Computed values

Calculations on Tl2PdI2Cl4 [C2/m, no. 12] with r2SCAN+rVV10 yield a field gradient Vzz (Tl) of -3.87 ×10²¹ V/m², a field gradient's asymmetry (Tl) of 0.47, a field gradient Vzz (I) of 117 ×10²¹ V/m², a field gradient's asymmetry (I) of 0.07, a quadrupole coupling size (I) of 1949 MHz and a highest NQR line (I) of 584 MHz. With DFT (r2SCAN), we obtain for Ca4Mg [I4/m] a field gradient Vzz (Ca) of -0.48 ×10²¹ V/m², a field gradient's asymmetry (Ca) of 0.64, a quadrupole coupling size (Ca) of 0.471 MHz, a highest NQR line (Ca) of 0.096 MHz, a field gradient Vzz (Mg) of -0.10 ×10²¹ V/m² and a field gradient's asymmetry (Mg) of 0.00. With r2SCAN+rVV10, we obtain for C4H4CoN2O6V2 [C2/c, no. 15] a field gradient Vzz (Co) of -8.76 ×10²¹ V/m², a field gradient's asymmetry (Co) of 0.84, a quadrupole coupling size (Co) of 88.9 MHz, a highest NQR line (Co) of 17.6 MHz, a field gradient Vzz (V) of -4.60 ×10²¹ V/m² and a field gradient's asymmetry (V) of 0.37. Calculations on RbNa3Li12Si4O16 [I4/m] with DFT (r2SCAN) yield a field gradient Vzz (Rb) of -1.61 ×10²¹ V/m², a field gradient's asymmetry (Rb) of 0.00, a quadrupole coupling size (Rb) of 5.20 MHz, a highest NQR line (Rb) of 2.60 MHz, a field gradient Vzz (Si) of 1.19 ×10²¹ V/m² and a field gradient's asymmetry (Si) of 0.09. Calculations on CrMo2Te6 [C2/m, no. 12] with r2SCAN+rVV10 yield a field gradient Vzz (Cr) of -2.72 ×10²¹ V/m², a field gradient's asymmetry (Cr) of 0.06, a quadrupole coupling size (Cr) of 9.86 MHz, a highest NQR line (Cr) of 4.93 MHz, a field gradient Vzz (Mo) of -8.47 ×10²¹ V/m² and a field gradient's asymmetry (Mo) of 0.54. Calculations on In2Te2S [Imm2, no. 44] with r2SCAN+rVV10 yield a field gradient Vzz (In) of -9.60 ×10²¹ V/m², a field gradient's asymmetry (In) of 0.05, a quadrupole coupling size (In) of 179 MHz, a highest NQR line (In) of 29.9 MHz, a field gradient Vzz (Te) of -20.1 ×10²¹ V/m² and a field gradient's asymmetry (Te) of 0.34. Calculations on Sr2MgAu3Al4 [P-4m2] with DFT (r2SCAN) yield a field gradient Vzz (Sr) of 2.96 ×10²¹ V/m², a field gradient's asymmetry (Sr) of 0.12, a quadrupole coupling size (Sr) of 21.8 MHz, a highest NQR line (Sr) of 3.63 MHz, a field gradient Vzz (Mg) of -0.75 ×10²¹ V/m² and a field gradient's asymmetry (Mg) of 0.00. With DFT (r2SCAN), we obtain for Ti2AgAu [P4mm, no. 99] a field gradient Vzz (Ag) of -6.10 ×10²¹ V/m² and a field gradient's asymmetry (Ag) of 0.00. Calculations on Hf4PtGa [P4/mcc, no. 124] with DFT (r2SCAN) yield a field gradient Vzz (Ga) of 7.27 ×10²¹ V/m² and a field gradient's asymmetry (Ga) of 0.00. With DFT (r2SCAN), we obtain for SrMnPu2N4 [Cmcm, no. 63] a field gradient Vzz (Sr) of -3.75 ×10²¹ V/m², a field gradient's asymmetry (Sr) of 0.19, a quadrupole coupling size (Sr) of 27.7 MHz, a highest NQR line (Sr) of 4.60 MHz, a field gradient Vzz (Mn) of -3.13 ×10²¹ V/m² and a field gradient's asymmetry (Mn) of 0.87. With DFT (r2SCAN), we obtain for MnCo2Ru [P4/mmm, no. 123] a field gradient Vzz (Mn) of 2.37 ×10²¹ V/m², a field gradient's asymmetry (Mn) of 0.00, a quadrupole coupling size (Mn) of 18.9 MHz, a highest NQR line (Mn) of 5.66 MHz, a field gradient Vzz (Co) of 1.21 ×10²¹ V/m² and a field gradient's asymmetry (Co) of 0.77. With DFT (r2SCAN), we obtain for RaSc2Si3O10 [P21/m] a field gradient Vzz (Ra) of 29.5 ×10²¹ V/m², a field gradient's asymmetry (Ra) of 0.22, a field gradient Vzz (Sc) of 2.35 ×10²¹ V/m², a field gradient's asymmetry (Sc) of 0.92, a quadrupole coupling size (Sc) of 12.5 MHz and a highest NQR line (Sc) of 2.44 MHz. With DFT (r2SCAN), we obtain for MnNi2Cu [I-4m2, no. 119] a field gradient Vzz (Mn) of 0.81 ×10²¹ V/m², a field gradient's asymmetry (Mn) of 0.00, a quadrupole coupling size (Mn) of 6.48 MHz, a highest NQR line (Mn) of 1.94 MHz, a field gradient Vzz (Cu) of -0.57 ×10²¹ V/m² and a field gradient's asymmetry (Cu) of 0.34. With DFT (r2SCAN), we obtain for CrNi12Si3 [P4/mmm] a field gradient Vzz (Cr) of 2.17 ×10²¹ V/m², a field gradient's asymmetry (Cr) of 0.00, a quadrupole coupling size (Cr) of 7.87 MHz and a highest NQR line (Cr) of 3.94 MHz. Calculations on NdRu4Sb12 [Im-3, no. 204] with DFT (r2SCAN) yield a field gradient Vzz (Nd) of 0.00 ×10²¹ V/m², a field gradient Vzz (Ru) of 5.86 ×10²¹ V/m², a field gradient's asymmetry (Ru) of 0.00, a quadrupole coupling size (Ru) of 65.2 MHz, a highest NQR line (Ru) of 19.6 MHz and a field gradient Vzz (Sb) of -19.1 ×10²¹ V/m². Calculations on RhTi2Se6 [C2/m, no. 12] with r2SCAN+rVV10 yield a field gradient Vzz (Rh) of 4.81 ×10²¹ V/m², a field gradient's asymmetry (Rh) of 0.04, a field gradient Vzz (Ti) of -3.64 ×10²¹ V/m², a field gradient's asymmetry (Ti) of 0.32, a quadrupole coupling size (Ti) of 21.7 MHz and a highest NQR line (Ti) of 4.61 MHz. Calculations on TlZr2TaO8 [Cmmm, no. 65] with DFT (r2SCAN) yield a field gradient Vzz (Tl) of -23.3 ×10²¹ V/m², a field gradient's asymmetry (Tl) of 1, a field gradient Vzz (Zr) of 9.12 ×10²¹ V/m², a field gradient's asymmetry (Zr) of 0.07, a quadrupole coupling size (Zr) of 38.8 MHz and a highest NQR line (Zr) of 11.6 MHz. With r2SCAN+rVV10, we obtain for Na2TlNbBr8 [P-1, no. 2] a field gradient Vzz (Nb) of 3.36 ×10²¹ V/m², a field gradient's asymmetry (Nb) of 0.19, a quadrupole coupling size (Nb) of 26.0 MHz and a highest NQR line (Nb) of 4.32 MHz. Calculations on HfOSCl6 [P21/c, no. 14] with r2SCAN+rVV10 yield a field gradient Vzz (Hf) of 6.40 ×10²¹ V/m², a field gradient's asymmetry (Hf) of 0.23, a quadrupole coupling size (Hf) of 521 MHz, a highest NQR line (Hf) of 111 MHz, a field gradient Vzz (O) of 13.0 ×10²¹ V/m² and a field gradient's asymmetry (O) of 0.14. Calculations on Ta2NbFe8Al [P3m1, no. 156] with DFT (r2SCAN) yield a field gradient Vzz (Nb) of 0.06 ×10²¹ V/m², a field gradient's asymmetry (Nb) of 0.00, a quadrupole coupling size (Nb) of 0.432 MHz, a highest NQR line (Nb) of 0.072 MHz, a field gradient Vzz (Al) of -0.05 ×10²¹ V/m² and a field gradient's asymmetry (Al) of 0.00. Calculations on CsRbHg2Cl6 [C2/c, no. 15] with r2SCAN+rVV10 yield a field gradient Vzz (Cs) of 7.63 ×10²¹ V/m², a field gradient's asymmetry (Cs) of 0.85, a quadrupole coupling size (Cs) of 0.633 MHz, a highest NQR line (Cs) of 0.125 MHz and a field gradient's asymmetry (Rb) of 1. Calculations on Mg6Bi2PN [Fm-3m, no. 225] with DFT (r2SCAN) yield a field gradient Vzz (N) of 0.00 ×10²¹ V/m². Calculations on HfZrBiP [P63mc] with DFT (r2SCAN) yield a field gradient Vzz (Hf) of -4.08 ×10²¹ V/m², a field gradient's asymmetry (Hf) of 0.00, a quadrupole coupling size (Hf) of 332 MHz, a highest NQR line (Hf) of 71.2 MHz, a field gradient Vzz (Zr) of -1.27 ×10²¹ V/m² and a field gradient's asymmetry (Zr) of 0.00. With DFT (r2SCAN), we obtain for La3Ru3Zn [P21/m, no. 11] a field gradient Vzz (Zn) of 9.60 ×10²¹ V/m², a field gradient's asymmetry (Zn) of 0.64, a quadrupole coupling size (Zn) of 28.3 MHz and a highest NQR line (Zn) of 7.95 MHz. With DFT (r2SCAN), we obtain for Y2Pt9Sb [P4/mmm, no. 123] a field gradient Vzz (Y) of 0.64 ×10²¹ V/m², a field gradient's asymmetry (Y) of 0.00, a field gradient Vzz (Sb) of 0.47 ×10²¹ V/m², a field gradient's asymmetry (Sb) of 0.00, a quadrupole coupling size (Sb) of 6.19 MHz and a highest NQR line (Sb) of 1.86 MHz. Calculations on La4SbTeS2 [Imma, no. 74] with r2SCAN+rVV10 yield a field gradient Vzz (Sb) of -1.14 ×10²¹ V/m², a field gradient's asymmetry (Sb) of 0.69, a quadrupole coupling size (Sb) of 14.9 MHz, a highest NQR line (Sb) of 4.16 MHz, a field gradient Vzz (Te) of -4.09 ×10²¹ V/m² and a field gradient's asymmetry (Te) of 0.16. Calculations on YMg5Ag6 [P2/m, no. 10] with DFT (r2SCAN) yield a field gradient Vzz (Y) of 2.63 ×10²¹ V/m² and a field gradient's asymmetry (Y) of 0.57. With DFT (r2SCAN), we obtain for Sr2CuAu2 [C2/m, no. 12] a field gradient Vzz (Cu) of 4.85 ×10²¹ V/m², a field gradient's asymmetry (Cu) of 0.12, a quadrupole coupling size (Cu) of 25.8 MHz and a highest NQR line (Cu) of 12.9 MHz. With DFT (r2SCAN), we obtain for BaNb4O5F [P4/mmm] a field gradient Vzz (Ba) of -7.72 ×10²¹ V/m², a field gradient's asymmetry (Ba) of 0.00, a quadrupole coupling size (Ba) of 44.1 MHz, a highest NQR line (Ba) of 22.0 MHz, a field gradient Vzz (F) of 6.28 ×10²¹ V/m² and a field gradient's asymmetry (F) of 0.00. With DFT (r2SCAN), we obtain for Rh2VGe [Cmcm] a field gradient Vzz (Rh) of -2.99 ×10²¹ V/m², a field gradient's asymmetry (Rh) of 0.37, a field gradient Vzz (V) of 0.88 ×10²¹ V/m², a field gradient's asymmetry (V) of 0.35, a quadrupole coupling size (V) of 1.11 MHz and a highest NQR line (V) of 0.235 MHz. Calculations on LaRhAl11 [C2/m, no. 12] with DFT (r2SCAN) yield a field gradient Vzz (La) of -2.37 ×10²¹ V/m², a field gradient's asymmetry (La) of 0.18, a quadrupole coupling size (La) of 11.8 MHz, a highest NQR line (La) of 2.52 MHz, a field gradient Vzz (Rh) of 0.96 ×10²¹ V/m² and a field gradient's asymmetry (Rh) of 0.04. Calculations on Mg4ZrN4 [P-1] with DFT (r2SCAN) yield a field gradient Vzz (Zr) of -13.3 ×10²¹ V/m², a field gradient's asymmetry (Zr) of 0.53, a quadrupole coupling size (Zr) of 56.6 MHz and a highest NQR line (Zr) of 16.2 MHz.